Computed values

| Formula | Space group | Theory | Result |
|---|---|---|---|
| lanthanum cobalt indium oxide (La2CoInO6) | P2_1/c | r2SCAN+U | Co–O nearest-neighbor distance 1.94 Å; In–O nearest-neighbor distance 2.14 Å; La–O nearest-neighbor distance 2.40 Å |
| hexagonal NbN(10-10)/cubic Y3Al5O12(110) stack | - | r2SCAN+rVV10 | shortest interatomic distance across the interface 1.85 Å |